First-principles data

Within PBEsol, half-Heusler MgPtSb (F-43m) is found to have a cell volume of 247.1 Å³ and a number of atoms in the cell of 12.
Within HSE06, PdNaCsO2 (C2/m) is found to have a cell volume of 394.2 Å³ and a number of atoms in the cell of 20.
Rh6Pa2B (P4/mmm) was studied in r2SCAN, where its cell volume equals 139.2 Å³ and its number of formula units Z equals 1.
ScInN2 (P4/mmm) was studied in PBEsol, where its cell volume equals 47.70 Å³, its number of formula units Z equals 1 and its volume per atom equals 11.93 Å³.
Within PBEsol, InKP2S6 (Imm2) is found to have a cell volume (20 atoms) of 480.5 Å³ and a volume per atom of 24.03 Å³.
NaCl-type aluminum arsenide was studied in LDA, where its cell volume equals 142.3 Å³ and its number of atoms in the cell equals 8.
Co3Fe13 (P4/mmm) was studied in HSE06, where its cell volume (Z = 1) equals 193.2 Å³.
Ta2PbLi2O7 (I4/mmm) was studied in PBEsol, where its cell volume (Z = 2) equals 284.7 Å³ and its volume per atom equals 11.86 Å³.